- RhNiY₂O₆ [P2₁/c]: r2SCAN+U mean phonon frequency (Y) 172 cm-1, mean phonon frequency (Ni) 232 cm-1, mean phonon frequency (Rh) 257 cm-1, mean phonon frequency (O) 420 cm-1
- I41/amd TiO2(112) on I-4 Cu2ZnSnS4(001), fit 3: r2SCAN+rVV10 with HSE06 band edges valence offset (film less substrate) -2.69 eV, conduction offset (film less substrate) -0.431 eV; vs measured: the interface of TiO2 with Cu2ZnSnS4: valence band offset 2.1 eV (Cu2ZnSnS4's edge is the higher, film, UPS and XPS)
- MoMn4SiC [Cmc21]: DFT-r2SCAN states at the Fermi level per eV per atom of its element (Mo 4d) 0.42, states at the Fermi level per eV per atom of its element (Mn 3d) 0.27, states at the Fermi level per eV per atom of its element (Si 3p) 0.066, states at the Fermi level per eV per atom of its element (C 2p) 0.058
- PtPdF₆ [R3̄]: PET-MAD-S 1.6 (machine-learned potential) lowest optical phonon at the zone centre (negative if imaginary) 95.90 cm⁻¹